Calculated properties

manganese rhodium arsenide Mn3RhAs4 [P2/m] | r2SCAN | modulus of rigidity (G): 44 GPa | Young's modulus E: 113 GPa
Al2In4NAs5 [P3m1], -2% (0001) biaxial strain | r2SCAN | strain-induced change in total energy: 8.908 meV/atom | mean in-plane normal stress in the tension-positive convention: -2.967 GPa
BaFe2(P2O7)2 [C2/c], at 600 K | r2SCAN+U | wavenumber below which vibrational modes carry 50% of the heat current: 77 cm⁻¹ | wavenumber below which vibrational modes carry 90% of the heat current: 338 cm⁻¹
Ni3P-type Ta3Ge | r2SCAN | Ta phonon band center: 128 cm⁻¹ | Ge phonon band center: 224 cm⁻¹
tetragonal AgTmTe2 | PBEsol | net magnetic moment μ: 0.4 μ_B/atom
lead cadmium telluride Pb3Cd2Te5 [R-3m] | PET-OMat-S (machine-learned potential) | GH: 15.39 GPa | polycrystalline Young's modulus (Hill): 40.77 GPa | C11: 56.07 GPa | C12: 28.25 GPa | C13: 30.73 GPa | C33: 57.68 GPa
Fe8Rh3Pd intermetallic [Immm] | r2SCAN | ΔHf: -0.1 eV/atom
CaGe4O9 [C2], F on O's site, site 4c at 0.22 0.67 0.4, in the growth that favours it most | r2SCAN with HSE06 band edges | formation energy (EF = Eg/2): 0.20 eV
V3Ru intermetallic [Immm] | r2SCAN | real part of the dielectric function at 633 nm: 1.7 | Im(ε) at 633 nm: 35
magnesium manganese selenide MgMn5Se6 [C2/m], at T = 300 K | r2SCAN | wavenumber below which vibrational modes carry 50% of the heat current: 46 cm⁻¹ | wavenumber below which vibrational modes carry 90% of the heat current: 119 cm⁻¹
K3SbSeS3 [R3c], at T = 300 K | r2SCAN+rVV10 | lattice thermal conductivity along the a axis within a single 100 nm grain: 0.38 W/mK | lattice thermal conductivity along the b axis within a single 100 nm grain: 0.38 W/mK | phonon thermal conductivity in the c direction inside one 100 nm grain: 0.43 W/mK
digallium pentatelluride (Ga2Te5) [I4/m] | HSE06 | cell volume per atom: 32 Å^3/atom
La2Ag3Zn4Al intermetallic [P-4m2] | r2SCAN | hyperbolic bandwidth: 0.00 eV | average interband ε₂ between 800 and 2500 nm: 42
Tb2Ru3Si5 [Ibam], 99Ru Mössbauer spectrum | r2SCAN | mean IS (vs. metallic Ru): -0.27 mm/s
Sc3Se2S2 [C2/m] | r2SCAN | mean Sc on-site force constant: 114 N/m | mean Se on-site force constant: 118 N/m | mean S on-site force constant: 127 N/m
Cd5SSe3Te [R3m], +2.4% axial strain along [11-20] at fixed cross-section | r2SCAN | lowest zone-centre optic mode frequency (negative when imaginary): 23.00 cm⁻¹
Pd7Al intermetallic [I4/mmm] | LDA (remark: doubtful: it includes the strain energy of another functional's geometry) | ΔHf: -0.3 eV/atom
LaPdSb [P63/mmc] | r2SCAN+rVV10 | σ_abs/V for a small spherical nanoparticle in water at λ = 400–700 nm: 14 μm²/μm³ | σ_abs/V for a small spherical nanoparticle in water at λ = 700–1350 nm: 2.6 μm²/μm³
CaAg2Al2 intermetallic [I4/mmm] | r2SCAN | cell volume per atom: 21 Å^3/atom
TiTaW2Mo4 intermetallic [P4/mmm] | PET-MAD-S 1.6 (machine-learned potential) | ΔHf: -0.1 eV/atom
strontium metatantalate (SrTa2O6) [P-31m], +1.2% (10-10) biaxial strain | r2SCANh | computed minimum direct energy gap: 5.814 eV; vs experiment: unstrained SrTa2O6 (orthorhombic, Pnma): band gap 4.4 eV
Zr8MnZnCa6O24 [R3] | r2SCAN | net magnetic moment μ: 0.0 μ_B/atom
YH2Br [P-3m1], at T = 600 K | r2SCAN+rVV10 | lattice thermal conductivity along the a axis within a single 100 nm grain: 4.6 W/mK | lattice thermal conductivity along the b axis within a single 100 nm grain: 4.6 W/mK | phonon thermal conductivity in the c direction inside one 100 nm grain: 0.54 W/mK
BeWH4CO4 [P63mc] | r2SCAN+rVV10 | modulus of rigidity (G): 33 GPa | Young's modulus E: 90 GPa